First-principles data

DFT (r2SCAN) gives Mo$_4$Nb$_3$ in #148 an elastic stiffness constant C$_{15}$ of -27.2 GPa.
r2SCAN+rVV10 predicts that TlBeMnTe3 in Cmcm has a mean net atomic charge of Tl from Bader analysis of 0.50 e, a mean net atomic charge of Be from Bader analysis of 1.54 e, a mean net atomic charge of Mn from Bader analysis of 0.98 e and a mean net atomic charge of Te from Bader analysis of -1.01 e.